At the r2SCAN level, tetragonal Hf2Ni2Ag (space group P4/mbm) shows a reflectance (λ = 450 nm) of 46 %, a reflectance (λ = 550 nm) of 49 %, a reflectance (λ = 633 nm) of 52 % and a reflectance (λ = 650 nm) of 52 %.
At the HSE06 level, HgZnSn2Sb4 (space group I-4) shows a calculated bandgap of 0.00 eV.